First-principles data

Q: What does r2SCAN, on the structure from r2SCAN+rVV10 give for LiAg₂SbS₃ in Cc, No. 9?
A: The optical relative permittivity at the r²SCAN level is 7.16.

Task: estimate the r2SCAN, on the structure from HSE06 result for copper antimony ditelluride in P3m1, No. 156.
Answer: optical relative permittivity at the r²SCAN level 32.55

Q: What does r2SCAN, on the structure from HSE06 give for Sr₂Hf₂Ta₂O₁₁ in P1̄, No. 2?
A: The optical relative permittivity at the r²SCAN level is 4.46.